Calculated properties

r2SCAN with HSE06 band edges predicts that a F dopant on an O site (F(O)) in orthorhombic Al2Mo3O12 (site 8d at 0.24 0.18 0.49) (remark: further charges may be stable) has a (0/+1) CTL above the VBM of 3.67 eV and a donor ionization energy (0/+1) of 1.62 eV. r2SCAN+rVV10 with HSE06 band edges predicts that a Se vacancy defect (v(Se)) in orthorhombic BiSbSe3 [Pnma, orthorhombic] (site 4c at 0.21 0.25 0.3) (remark: further charges may be stable) has a (0/+2) CTL above the VBM of 1.04 eV and a (0/+2) CTL below the CBM of 0.30 eV. DD-RSH-CAM predicts that the O self-interstitial (O(i)) in monoclinic Cl1 H2 O6 Rb1 Se2 Zn1 [P2/c, monoclinic] has a (0/+2) CTL above the VBM of 2.33 eV, a (0/+2) CTL below the CBM of 5.71 eV, a (−2/0) CTL above the VBM of 4.35 eV and a (−2/0) CTL below the CBM of 3.69 eV. HSE06 predicts that interstitial Pd in Ta2PdS6 [C2/m] (remark: further charges may be stable) has a (+1/+2) CTL above the VBM of 0.23 eV and a (+1/+2) CTL below the CBM of 0.07 eV.